Crystal & Symmetry & Functional & 300 K resistivity of 8-nm-wide square nanowires calculated with the r²SCAN functional [μΩ cm] \\
\hline
Lu2Sc6MgIr9 intermetallic & R-3 & r²SCAN & 33.4 \\
Ti3Al7C2 (titanium aluminum carbide) & P-3m1 & r²SCAN & 17.6 \\